Cu₃Ba₂Si₅ (Ibam) | r2SCAN meta-GGA | energy above the hull (EAH) 81 meV/atom | E_coh per atom 4.17 eV/atom | density of states at the Fermi level 0.20 per eV per atom | band-structure Sommerfeld coefficient γ_band 4.8 mJ/(mol K²) | mass density 5.29 g/cm³